| Compound | Symmetry | System | Method | Remark | Result |
|---|---|---|---|---|---|
| Ge₂SSe₃ | Cm | (001) biaxial strain, ε_∥ = -3.6%, ε_⊥ = 0 | SevenNet-l3i5+D3(BJ) (machine-learned potential) | doubtful: it relaxed to a cell whose proportions differ from the given one's by over 8% | lowest optical phonon at the zone centre (negative if imaginary) 49.83 cm⁻¹ |
| Sr₂Ge₂S₅ | P2₁/c | - | r2SCAN + spin-orbit coupling | - | r2SCAN gap with the coupling 2.48 eV |
| Ni-Ga-Al compound Ni₂Ga₂Al | P-3m1 | - | DFT-r2SCAN | without LO-TO splitting | highest zone-center phonon frequency 361 cm-1 |
| hafnium zirconium nickel sulfide (HfZrNiS₄) | Cm | (001) biaxial strain, ε_∥ = +2%, ε_⊥ = 0 | PET-OMat-S+D3(BJ) (machine-learned potential) | - | energy relative to the unstrained cell 9.029 meV/atom; mean in-plane stress, positive in tension 3.708 GPa |
| strontium indium tantalum oxide (Sr₂InTaO₆) | I4/m | hole trapped by its own lattice distortion | DFT-r2SCAN | The perfect crystal gains by a distortion that a defect or a carrier set off in another calculation, so it is probably unstable at 0 K, and these numbers are for the undistorted form | level above valence band 1.90 eV; hopping barrier 0.26 eV |
| amorphous In80Zr12Hf8 oxide | - | - | r2SCAN+rVV10 | a learned potential made the glass; this method failed its lab check; its conductivities tend to be low | Allen-Feldman thermal conductivity (600 K) 0.947 W/(m K) |
| C₁₈H₂₆Lu₂N₂O₂₀ | P-1 | - | r2SCAN+rVV10 shifted to the HSE06 gap | - | onset of direct absorption at 1 per μm 4.86 eV; theoretical onset above band gap 0.12 eV; onset of direct absorption at 10 per μm 5.15 eV; direct absorption at 589 nm 0.00 per μm; efficiency of an ideal solar cell 0.5 μm thick by direct absorption 0.0 % |
| cubic Li (110) on top of orthorhombic BaSiN₂ (010) | - | - | r2SCAN+rVV10 | this method failed a lab check: work of separation | work of separation 0.567 J/m² |
| Sr-Li-Ni compound SrLi₂Ni | Cmcm | - | DFT-HSE06 | - | volume 22.6 Å³/atom |
| barium tin sulfide (BaSn₂S₃) | Pm | - | r2SCAN+rVV10 | - | distance to the next valence band 0.37 eV |
| 4H-SiC | - | fluorine-for-carbon substitution adjacent to a boron-for-carbon substitution | DFT-r2SCAN | - | metastable transition level above valence band (+2/+1) 1.15 eV; metastable transition level above valence band (+1/0) 0.98 eV |
| rubidium gold sulfide (RbAu₃S₂) | P-3m1 | - | r2SCAN shifted to the HSE06 gap + spin-orbit coupling | - | refractive index at long wavelengths 2.54; electronic permittivity 6.47; refractive index at 589 nm 2.85; birefringence at long wavelengths 0.287; birefringence at 589 nm 0.490; onset of direct absorption at 1 per μm 2.44 eV |
| W-Ru compound W₂Ru | P-3m1 | - | RPA@PBEsol | doubtful: it includes the strain energy of another functional's geometry | formation energy 0.21 eV/atom |
| nickel vanadium oxide (NiV₂O₆) | P4₂/mnm | - | r2SCAN+U | - | density 4.83 g/cm³ |
| Y₅Ge₃S | P6₃/mcm | - | DFT-r2SCAN | - | states at the Fermi level 0.44 per eV per atom |
| Hg₂TeSe | P-4m2 | - | Stillinger-Weber (force field) | - | energy of mixing from HgTe and HgSe in the F-43m structure 8.210 meV/atom |